Q: What does HSE06+D3 give for InGa2Te2Se in Cm?
A: The volume of the unit cell is 745.3 Å³ and the number of formula units Z is 4.

Q: What does r²SCAN give for wurtzite-stannite HgCu2GeS4 in #31?
A: The volume of the unit cell (Z = 2) is 318.6 Å³.

Task: estimate the PBEsol result for Ba4BiTe2Br in I4/mmm.
Answer: volume of the unit cell (Z = 2) 663.7 Å³

Q: What does MACE-MPA-0 (machine-learned potential) give for InAgSO5 in #15?
A: The volume of the unit cell (32 atoms) is 460.4 Å³.

Q: What does PBE give for high-temperature Ir2LaSi2?
A: The volume of the unit cell (Z = 2) is 178.1 Å³.

Q: What does r²SCAN give for Pt3Rh3V2 in #187?
A: The volume of the unit cell is 112.2 Å³ and the number of atoms in the cell is 8.

Task: estimate the BLYP result for SnAlSb in #164.
Answer: volume of the unit cell (Z = 2) 209.5 Å³

Q: What does r2SCAN0 give for titanite-type CaSi2O5 in C2/c?
A: The volume of the unit cell (32 atoms) is 315.8 Å³.

Q: What does r2SCAN0 give for Al3Ga4NAs6 in #160?
A: The volume of the unit cell (hexagonal axes, 42 atoms) is 867.7 Å³ and the volume per atom is 20.66 Å³.

Q: What does PBEsol give for Pd2NpSi2 in #139 (remark: not the ground state)?
A: The volume of the unit cell (Z = 2) is 165.1 Å³.

Task: estimate the r²SCAN result for AgPd3O6 in #65.
Answer: volume of the unit cell (20 atoms) 229.5 Å³

Q: What does r²SCAN give for CdTiWO6 in P-31c?
A: The volume of the unit cell is 219.3 Å³, the number of atoms in the cell is 18 and the volume per atom is 12.18 Å³.

Task: estimate the MACE-MPA-0 (machine-learned potential) result for Pd13Si2 in #2.
Answer: volume of the unit cell (15 atoms) 226.3 Å³

Task: estimate the MACE-MPA-0 (machine-learned potential) result for NbPtGe in P21/m.
Answer: volume of the unit cell 290.4 Å³, number of atoms in the cell 18 and volume per atom 16.13 Å³

Task: estimate the PBE result for Mn3AsC in #221 (remark: not the ground state).
Answer: volume of the unit cell 55.19 Å³ and number of formula units Z 1

Q: What does r2SCAN-L give for PbCu7 in #225?
A: The volume of the unit cell is 435.3 Å³ and the number of atoms in the cell is 32.

Task: estimate the PBEsol result for PbCaS2 in #123.
Answer: volume of the unit cell (4 atoms) 96.87 Å³ and volume per atom 24.22 Å³

Q: What does SevenNet-0 (machine-learned potential) give for Ni3Co3Fe2 in #115?
A: The volume of the unit cell is 88.91 Å³ and the number of atoms in the cell is 8.

Task: estimate the HSE06+D3 result for SO3 in Cmcm.
Answer: volume of the unit cell (16 atoms) 308.8 Å³

Task: estimate the r²SCAN result for B2 TiRu in Pm-3m.
Answer: volume of the unit cell 28.93 Å³ and number of formula units Z 1

Task: estimate the MACE-MPA-0 (machine-learned potential) result for MoWNbTa in #139.
Answer: volume of the unit cell (16 atoms) 272.1 Å³ and volume per atom 17.01 Å³

Q: What does r2SCAN+D4 give for N3S4Cl in #42?
A: The volume of the unit cell is 658.2 Å³, the number of formula units Z is 4 and the volume per atom is 20.57 Å³.

Q: What does r²SCAN give for Ba6IrAu3 in P21/c?
A: The volume of the unit cell (Z = 2) is 794.6 Å³.

Task: estimate the r²SCAN result for TaTiSi4 in #11.
Answer: volume of the unit cell 174.2 Å³ and number of atoms in the cell 12

Task: estimate the r²SCAN result for Th2CBiN in #67.
Answer: volume of the unit cell (Z = 4) 477.8 Å³

Task: estimate the PBEsol result for AlPt4Ti5 in #123.
Answer: volume of the unit cell 154.3 Å³, number of atoms in the cell 10 and volume per atom 15.43 Å³

Q: What does PBE give for RuTiSr2O6 in #123?
A: The volume of the unit cell (Z = 1) is 122.6 Å³ and the volume per atom is 12.26 Å³.

Q: What does r²SCAN give for InNa2KCl6 in #148?
A: The volume of the unit cell (hexagonal axes, Z = 3) is 840.1 Å³ and the volume per atom is 28.00 Å³.

Q: What does r2SCAN+rVV10 give for simple hexagonal P?
A: The volume of the unit cell (1 atom) is 14.56 Å³ and the volume per atom is 14.56 Å³.

Task: estimate the PBEsol result for Ru2ScY2 in #15.
Answer: volume of the unit cell 420.6 Å³ and number of formula units Z 4

Q: What does r²SCAN give for Ir12Mg2Si7 in #174?
A: The volume of the unit cell is 306.0 Å³ and the number of formula units Z is 1.

Task: estimate the PET-OMAD-S (machine-learned potential) result for PdRbCsC2 in #156.
Answer: volume of the unit cell (5 atoms) 135.2 Å³ and volume per atom 27.04 Å³